MgMn2Au8 [#12]; DFT-r2SCAN; formation energy relative to the convex hull: 20 meV per atom; cohesive energy of the solid: 3.53 eV per atom; N(E_F): 0.29 per eV per atom; bare Sommerfeld coefficient: 7.5 mJ/(mol K²); ρ_calc: 15.14 g/cm³; formation enthalpy with spin-orbit coupling: -0.307 eV per atom
Hf3C2 [#70]; DFT-r2SCAN; formation energy relative to the convex hull: 0.0 meV per atom; cohesive energy of the solid: 7.79 eV per atom; N(E_F): 0.27 per eV per atom; bare Sommerfeld coefficient: 3.25 mJ/(mol K²); ρ_calc: 12.45 g/cm³; formation enthalpy with spin-orbit coupling: -0.931 eV per atom
Ti4CuC2 [#63]; DFT-r2SCAN; formation energy relative to the convex hull: 48 meV per atom; cohesive energy of the solid: 6.05 eV per atom; N(E_F): 0.53 per eV per atom; bare Sommerfeld coefficient: 8.68 mJ/(mol K²); ρ_calc: 5.24 g/cm³
MgAgZn2 [#119]; DFT-r2SCAN; formation energy relative to the convex hull: 78 meV per atom; cohesive energy of the solid: 1.95 eV per atom; N(E_F): 0.22 per eV per atom; bare Sommerfeld coefficient: 2.08 mJ/(mol K²); ρ_calc: 6.80 g/cm³
Cu5Cr2O10 [#2]; DFT-r2SCAN; formation energy relative to the convex hull: 49 meV per atom; cohesive energy of the solid: 4.44 eV per atom; N(E_F): 0.16 per eV per atom; bare Sommerfeld coefficient: 6.6 mJ/(mol K²); ρ_calc: 4.73 g/cm³
Ba8NSe3S3 [R-3m]; r2SCAN+rVV10; formation energy relative to the convex hull: 49 meV per atom; cohesive energy of the solid: 4.68 eV per atom; N(E_F): 0.14 per eV per atom; bare Sommerfeld coefficient: 5.0 mJ/(mol K²); ρ_calc: 4.52 g/cm³
Nb2Fe5GeB2 [#127]; DFT-r2SCAN; formation energy relative to the convex hull: 155 meV per atom; cohesive energy of the solid: 5.47 eV per atom; N(E_F): 0.42 per eV per atom; bare Sommerfeld coefficient: 9.8 mJ/(mol K²); ρ_calc: 8.40 g/cm³
Ca3AuSn3Ge2 [#189]; DFT-r2SCAN; formation energy relative to the convex hull: 69 meV per atom; cohesive energy of the solid: 3.59 eV per atom; N(E_F): 0.37 per eV per atom; bare Sommerfeld coefficient: 7.92 mJ/(mol K²); ρ_calc: 6.13 g/cm³; formation enthalpy with spin-orbit coupling: -0.569 eV per atom
Y6Pt2C [#14]; DFT-r2SCAN; formation energy relative to the convex hull: 13 meV per atom; cohesive energy of the solid: 5.65 eV per atom; N(E_F): 0.92 per eV per atom; bare Sommerfeld coefficient: 19.44 mJ/(mol K²); ρ_calc: 6.97 g/cm³; formation enthalpy with spin-orbit coupling: -0.788 eV per atom
LaY5Cu4 [#123]; DFT-r2SCAN; formation energy relative to the convex hull: 31 meV per atom; cohesive energy of the solid: 4.17 eV per atom; N(E_F): 0.74 per eV per atom; bare Sommerfeld coefficient: 17.5 mJ/(mol K²); ρ_calc: 5.86 g/cm³
LaCrAs2 [#166]; DFT-r2SCAN; formation energy relative to the convex hull: 89 meV per atom; cohesive energy of the solid: 4.32 eV per atom; N(E_F): 0.05 per eV per atom; bare Sommerfeld coefficient: 0.48 mJ/(mol K²); ρ_calc: 6.36 g/cm³
Ca4PdIn [#15]; DFT-r2SCAN; formation energy relative to the convex hull: 56 meV per atom; cohesive energy of the solid: 2.94 eV per atom; N(E_F): 0.64 per eV per atom; bare Sommerfeld coefficient: 9.00 mJ/(mol K²); ρ_calc: 3.46 g/cm³